Computed values

[r2SCAN] CsTlCu2Br4 in I222, #23, same cell size and shape as CsTlCu2Cl4: theoretical bandgap = 2.56 eV
[r²SCAN+U] YZn3Mn4O12 in Im-3, #204: interband imaginary permittivity ε″ at 0.5 eV = 4.0, interband imaginary permittivity ε″ at 0.75 eV = 2.5, interband imaginary permittivity ε″ at 1 eV = 1.4, interband imaginary permittivity ε″ at 1.25 eV = 2.1, interband imaginary permittivity ε″ at 1.5 eV = 2.8, interband imaginary permittivity ε″ at 2 eV = 4.7